{"formula": "H3 O6 P2 Rb1", "sg": "P-1, #2", "case": "absolute temperature 300 K", "xc": "r2SCAN", "median free path (heat carriers) [nm]": 2.8, "median speed (heat carriers) [km/s]": 1.7, "median lifetime (heat carriers) [ps]": 1.9}
{"formula": "Al1 Cu2 In1 Te4", "sg": "I-4, #82", "case": "absolute temperature 300 K", "xc": "r2SCAN+rVV10", "median free path (heat carriers) [nm]": 180, "median speed (heat carriers) [km/s]": 1.9, "median lifetime (heat carriers) [ps]": 89}